{"compound": "WTa", "space_group": "Pm-3m, cubic", "method": "PET-OMAD-S (machine-learned potential)", "αV/3 (300 K) [10⁻⁶/K]": 6.790, "Grüneisen parameter at 300 K": 1.962, "Cp at 300 K [J/(mol K)]": 48.58, "entropy S at T = 298.15 K [J/(mol K)]": 73.46}
{"compound": "CuLi3", "space_group": "Pm-3m, cubic", "method": "GGA-PBEsol", "αV/3 (300 K) [10⁻⁶/K]": 35.05, "Grüneisen parameter at 300 K": 1.177, "Cp at 300 K [J/(mol K)]": 92.16, "entropy S at T = 298.15 K [J/(mol K)]": 110.64}
{"compound": "rock-salt RbCl", "system": "at p = 0.5 GPa", "method": "PET-OMAD-S (machine-learned potential)", "αV/3 (300 K) [10⁻⁶/K]": 33.13, "Grüneisen parameter at 300 K": 1.554, "Cp at 300 K [J/(mol K)]": 51.20, "entropy S at T = 298.15 K [J/(mol K)]": 93.68, "experiment": "RbCl (Fm-3m) at ambient pressure: heat capacity = 52.38 J/(mol K) (298 K), standard entropy = 95.9 J/(mol K) (298 K); RbCl (NaCl structure, Fm-3m) at ambient pressure: linear thermal expansion coefficient = 35.3 10⁻⁶/K (283 K, dilatometer), Grüneisen parameter = 1.57 (298 K, thermodynamic)"}
{"compound": "ordered Mg0.5Cd0.5O", "space_group": "P4/mmm, tetragonal", "method": "PET-OMAD-S (machine-learned potential)", "αV/3 (300 K) [10⁻⁶/K]": 16.00, "Grüneisen parameter at 300 K": 2.309, "Cp at 300 K [J/(mol K)]": 44.32, "entropy S at T = 298.15 K [J/(mol K)]": 49.24}